1. CuNb2O6 (Pbcn), (001) surface, ending in O over O and O, from the bulk band edges: DFT (r2SCAN) E_vac − E_VBM 6.85 eV
2. Ho3GaO6 (Cmc21), (110) facet, terminated by O over Ho, from the bulk band edges: hybrid DFT (HSE06) (remark: 4f levels left out) E_vac − E_VBM 6.33 eV
3. cubic dirubidium selenide, (111) facet, terminated by Rb over Se, from the bulk band edges: r²SCAN+rVV10 E_vac − E_VBM 3.23 eV
4. hexagonal indium manganite (P63cm), (21-30) facet, terminated by a half-occupied layer of O over 0.5 Mn (out of MnInO), a half-occupied layer of O, Mn0.5InO2 (out of MnInO3) and MnInO3, from the bulk band edges: r²SCAN+U E_vac − E_VBM 5.58 eV
5. Be2SiC2 (P63cm), (11-20) facet: DFT (r2SCAN) E_vac − E_VBM 5.01 eV
6. Sr2CuO2(CO3) (I4/m), (101) facet, terminated by Cu2O2 over O, from the bulk band edges: DFT (r2SCAN) E_vac − E_VBM 4.81 eV
7. sulvanite-type copper vanadium selenide, (100) facet: DFT (r2SCAN) E_vac − E_VBM 4.50 eV
8. Mg3TeSe2 (P-3m1), (01-12) facet: r²SCAN+rVV10 E_vac − E_VBM 4.59 eV